Calculated properties

According to r2SCAN, monoclinic CdS2C2N2 (#14) has a cell volume of 279.4 Å³, a number of formula units Z of 2 and a volume per atom of 19.96 Å³.